Simulation summary

We ran HSE on S_{O} in smithsonite (zinc carbonate) and found that its (0/1+) CTL above the VBM is 1.04 eV and its (0/1+) CTL below the CBM is 4.78 eV. When Ce substituting for La in LaPdGa5 (space group P4/mmm) (1 in 4) is calculated with SOGGA, the N(E) within ~0.4 eV of E_F is 0.543 states/eV per atom. When ZnNbPt2 (space group P4/mmm) (on the lattice of MgNbPt2) is calculated with PET-OMAD-S (machine-learned potential), the softest optical mode frequency at q = 0 (negative if unstable) is 78.04 cm-1. When Tl6I5Br (space group C2/m) is calculated with r²SCAN+rVV10, the formation enthalpy is -0.74 eV atom⁻¹.